First-principles data

compound & space group & theory & spin magnetic moment μ$_S$ on the iron atom [μB] \\
\hline
Fe3Al2Si4 & Cmcm & AM05 & 0.00 \\